DFT results

| Crystal | Symmetry | Method | Result | measured |
|---|---|---|---|---|
| kilchoanite (Ca3Si2O7) | - | r²SCAN | ε_∞ 2.81; ionic dielectric constant ε_ion 5.62; refractive index n 1.68; optical anisotropy Δn 0.004; below-bandgap Fresnel reflectance 0.064; electronic polarizability α_e 14.3 Å³ per formula unit | refractive index = 1.648 (kilchoanite, at 589 nm, middle principal value); Ca3Si2O7 (rankinite, P21/c): size of the birefringence = 0.009 (single crystal, at 589 nm) |
| HfGe2O6 | C2/c | HSE06 | ε_∞ 3.03; lowest zone-centre optical mode frequency 66 cm⁻¹; highest Γ-point phonon frequency including LO–TO splitting 1007 cm⁻¹ | - |
| alpha-quartz BeF2 | P3121 | r²SCAN | ε_∞ 1.80; ionic dielectric constant ε_ion 1.64; refractive index n 1.34; optical anisotropy Δn 0.003; below-bandgap Fresnel reflectance 0.021; electronic polarizability α_e 1.64 Å³ per formula unit | BeF2 (amorphous): refractive index = 1.275 (at 589 nm) |
| CaBe3TeO7 | P6_3mc | r²SCAN | ε_∞ 3.53; lowest zone-centre optical mode frequency -131 cm⁻¹; highest Γ-point phonon frequency including LO–TO splitting 1013 cm⁻¹ | - |
| Nd2Ti2O7 | P2_1 | RPBE | ε_∞ 5.28 | - |
| LaAsO3 | P21/c | HSE06 | ε_∞ 3.99; refractive index n 2.00; optical anisotropy Δn 0.081; below-bandgap Fresnel reflectance 0.111; electronic polarizability α_e 9.03 Å³ per formula unit | - |
| SrAl2C2 | P-3m1 | r²SCAN | ε_∞ 8.66; ionic dielectric constant ε_ion 10.7; refractive index n 2.94; optical anisotropy Δn 0.183; below-bandgap Fresnel reflectance 0.243; electronic polarizability α_e 12.1 Å³ per formula unit | - |
| SrV3O7 | Pmmn | HSE06 | ε_∞ 3.50; refractive index n 1.87; optical anisotropy Δn 0.036; below-bandgap Fresnel reflectance 0.092; electronic polarizability α_e 16.2 Å³ per formula unit | - |
| HoAgTe2 | P-421m | r2SCAN and r2SCAN+rVV10 | ε_∞ 9.92; ionic dielectric constant ε_ion 7.72; refractive index n 3.15; optical anisotropy Δn 0.134; below-bandgap Fresnel reflectance 0.268; electronic polarizability α_e 20.6 Å³ per formula unit | - |
| NpWO6 | P4/nmm | HSE06, on the structure from r2SCAN+U | ε_∞ 2.45 | - |
| Cs2MnZrTa2O6F6 | C2/m | PBEsol+U | ε_∞ 3.38; frequency of the lowest-lying optical mode -58 cm⁻¹; highest Γ-point phonon frequency including LO–TO splitting 906 cm⁻¹; largest principal Born effective charge of Zr 8.22 e; refractive index for light polarised along the slowest principal axis 1.94 | - |
| SrGeOS2 | P212121 | HSE06 | ε_∞ 3.80; refractive index n 1.95; optical anisotropy Δn 0.122; below-bandgap Fresnel reflectance 0.104; electronic polarizability α_e 13.4 Å³ per formula unit | - |